## Pt substituting for Co at the type-B CoSi₂(111)/Si(111) interface, sheet concentration of 1.95×10¹⁴ atoms/cm²
r²SCAN results
remark: an idealized interface; this method failed its lab check
shift of the electron barrier (doped less clean): -0.11 eV